Computed values

Al$_6$GaSb$_4$As$_3$ (R3m) by r2SCAN -> cell volume (hexagonal axes) 1114 Å³, number of atoms in the cell 42
SnO$_2$ (Pbca) by r2SCAN+rVV10 -> cell volume 300.7 Å³, number of atoms in the cell 24
CuAgCl2 (P-4m2) by GFN1-xTB (tight binding) (remark: doubtful: it relaxed to a cell whose proportions differ from the given one's by over 8%) -> cell volume (4 atoms) 95.27 Å³
Ti$_{11}$CaB$_{24}$ (R$\bar{3}$m) by r2SCAN -> cell volume (hexagonal axes, 108 atoms) 946.1 Å³, volume per atom 8.760 Å³
ZnCaTeSO$_8$ (P3m1) by PET-OMat-S (machine-learned potential) -> cell volume 176.5 Å³, number of atoms in the cell 12, volume per atom 14.71 Å³
SnGe$_3$ (R3m) by r2SCAN -> cell volume (hexagonal axes) 619.8 Å³, number of atoms in the cell 24
CsSiSe$_3$ (P$\bar{1}$) by r2SCAN -> cell volume (Z = 2) 337.1 Å³
CaZn5O6 (P3m1) by MACE-MPA-0 (machine-learned potential) -> cell volume 159.5 Å³, number of atoms in the cell 12
Fe$_2$AgS$_3$ (P2$_1$/c) by r2SCAN -> cell volume 495.6 Å³, number of atoms in the cell 24
InBP$_2$ (R3m) by PBEsol -> cell volume (hexagonal axes, Z = 3) 214.4 Å³
Ni$_4$IrRuSi$_6$ (Pmm2) by HSE06 -> cell volume 143.3 Å³, number of atoms in the cell 12
CuMn$_3$La$_2$Ge$_4$ (P$\bar{4}$m2) by r2SCAN -> cell volume (10 atoms) 193.5 Å³
SbSeS$_5$ (P1) by r2SCAN+rVV10 -> cell volume 396.2 Å³, number of formula units Z 2
ZrPt (Cmcm) by vdW-DF-cx -> cell volume (Z = 4) 150.2 Å³, volume per atom 18.78 Å³
GaTaAs (P4/nmm) by r2SCAN -> cell volume 101.2 Å³, number of atoms in the cell 6
TaNbRh2In (Cmcm) by r2SCAN -> cell volume (20 atoms) 338.3 Å³